First-principles data

Within HSE06 with spin-orbit coupling, In3BiSe in P2_1/m is found to have an E_g(HSE06) − E_g(HSE06+SOC) of 0.00 eV.